We ran r2SCAN on SrRhCu3 (Cmcm, No. 63) and found that its states at the Fermi level is 0.45 per eV per atom.